According to r2SCAN, Lu2CoAl3 (space group P63/mmc) has a crystallographic density D_x of 7.65 g/cc, a decomposition energy (negative if stable) of -23 meV/atom, an E_coh of 4.53 eV per atom and a density of states at the Fermi level of 0.42 per eV per atom. According to PBEsol+D3(BJ), BeCdSSe (space group P3m1) (under biaxial strain of -1.2% in the (0001) plane) has an E_strain of 2.239 meV/atom and an average in-plane stress (σ_xx + σ_yy)/2 (tensile > 0) of -1.404 GPa. According to PBE, B2 CuZn (under biaxial strain of +2% in the (111) plane) has a basal-plane ρλ of 7.439 10⁻¹⁶ Ω m², a c-axis resistivity scaling figure of merit (ρ_0λ) of 7.320 10⁻¹⁶ Ω m², an E_strain of 7.176 meV/atom and an average in-plane stress (σ_xx + σ_yy)/2 (tensile > 0) of 4.449 GPa. At the optB86b-vdW level, I₂La₂P (space group P-3m1) shows a formation energy of -1.63 eV per atom. At the GW (G₀W₀@PBE) level, zinc-blende cadmium selenide (space group F-43m) shows a calculated VBM–CBM gap of 1.27 eV. When it is measured, the band gap is 1.67 eV (zincblende). According to r2SCAN, Sb₂TeTh₃ (space group P4/mmm) has a volume of 28.9 Å³/atom. At the PBEsol level, hcp Mg (space group P63/mmc) shows a crystallographic density D_x of 1.796 g/cc, a ⟨d_NN⟩ of 3.145 Å, a unit-cell parameter a of 3.190 Å, a unit-cell parameter c of 5.098 Å and a mean distance between the magnesium site and the 12 closest atoms of 3.168 Å. In experiments on it, the density is 1.74 g/cm³ (hex) and a = 3.21, c = 5.21 Å (cph). At the r2SCAN level, AlNb₂Ti (space group P4/mmm) shows a DOS within ~0.2 eV of E_F of 1.040 states/eV per atom, a Fermi-surface average of v_F of 2.723 10⁵ m/s, a c11 of 164.7 GPa, a c12 of 168.5 GPa, a c13 of 107.6 GPa and a c33 of 241.2 GPa. At the r²SCAN+rVV10 level, Ir₂O₉Sr₃ (space group C2) shows a crystallographic density D_x of 7.50 g/cc and an E_coh of 5.28 eV per atom. At the WC level, Bi₂CaMg₂ (space group P-3m1) shows a conduction-band effective mass of 0.04 m₀. At the full matrix elements in PBEsol, on HSE06's bands level, HLaSe (space group P6₃/mmc) shows a hole mobility calculated with full matrix elements of 59 cm2/V·s. According to the Bethe-Salpeter equation (on r²SCAN's bands), ScPS₄ (scandium thiophosphate) (space group P-1) has a BSE-calculated electron–hole binding energy of the lowest-lying spin-singlet exciton of 0.480 eV and an exciton singlet–triplet splitting of 82.2 meV. At the PET-OMAD-S (machine-learned potential) level, A-type lanthanum oxide (remark: doubtful: it relaxed to a cell whose proportions differ from the given one's by over 8%) shows a c44 of 79.45 GPa, a polycrystalline Poisson's ratio ν (Hill average) of 0.238, a polycrystalline longitudinal sound velocity of 6.333 km s⁻¹, a transverse wave speed c_T in a polycrystalline solid of 3.711 km s⁻¹ and a Θ_D (elastic) of 487.7 K. As measured, it has a Debye temperature of 433 K. According to PET-OMat-S (machine-learned potential), Al₂C₂W₃Zr (space group P3m1) has a c44 of 119.4 GPa, a polycrystalline Poisson's ratio ν (Hill average) of 0.276, a polycrystalline longitudinal sound velocity of 5.391 km s⁻¹, a transverse wave speed c_T in a polycrystalline solid of 3.000 km s⁻¹ and a Θ_D (elastic) of 410.0 K. At the PBEsol level, wurtzite GeSi (space group P6₃mc) (under biaxial strain of -2.4% in the (0001) plane) shows a transverse wave speed c_T in a polycrystalline solid of 3.786 km s⁻¹ and a Θ_D (elastic) of 458.2 K. According to r2SCAN, GeHfNi (space group F-43m) has a conduction-band effective mass of 0.65 m₀. At the r²SCAN+rVV10 level, Mg3TeO6 (space group R3) shows a crystallographic density D_x of 4.69 g/cc, a decomposition energy (negative if stable) of 6 meV/atom and an E_coh of 4.89 eV per atom. When Mg3TeO6 (R-3) is measured, the density is 4.45 g/cm³ (single crystal, X-ray density, X-ray diffraction). At the r2SCAN level, tetragonal lanthanum vanadate (space group I4₁/amd) shows a crystallographic density D_x of 4.62 g/cc and an E_coh of 6.61 eV per atom. According to r²SCAN+rVV10, BrIZr (space group Pnma) has a crystallographic density D_x of 5.62 g/cc and an E_coh of 4.22 eV per atom. At the r²SCAN+rVV10 level, CsF₄KSn (space group Pnma) shows a crystallographic density D_x of 4.22 g/cc, a decomposition energy (negative if stable) of 39 meV/atom and an E_coh of 4.03 eV per atom. At the LDA level, antifluorite lithium selenide (under biaxial strain of +1.5% in the (001) plane) shows a conduction-band effective mass of 0.37 m₀. At the phonons alone in PBEsol, at 300 K level, Heusler Cu2HfAl (space group Fm-3m) shows an electronic mean free path ℓ at T = 300 K of 8.8 nm. According to r²SCAN+rVV10, Li₂MoO₄ (lithium molybdate) (space group C2/c) (remark: without LO-TO splitting) has an ω_max(Γ) of 911 cm-1. According to PBE, Ge₂PbSi (space group Cm) has a crystallographic density D_x of 5.846 g/cc, a ⟨d_NN⟩ of 2.516 Å, a unit-cell parameter a of 14.02 Å, a lattice constant b of 4.199 Å, a unit-cell parameter c of 7.443 Å and a lattice parameter β (conventional cell) of 99.33 °.